crystal & space group & theory & London magnetic penetration depth of the defect-free crystal (r2SCAN plus any SOC correction) [nm] & intrinsic coherence length ξ0 (r²SCAN, SOC-corrected where applicable) [nm] & r2SCAN λ⟨ω²⟩ with spin-orbit correction where applied [meV²] & r2SCAN logarithmically averaged phonon energy ħω_log, with the spin-orbit coupling correction if any [meV] \\
\hline
orthorhombic SrRh₂Ga₃ & Cmcm & DFT (r2SCAN) & 63 & 4449 & 92 & 13.1 \\